Calculated properties

orthorhombic Ca5Cu2Mg in Immm, No. 71 by r2SCAN meta-GGA => distance between the nearest calcium and copper atoms 2.95 Å, distance between the nearest calcium and magnesium atoms 3.64 Å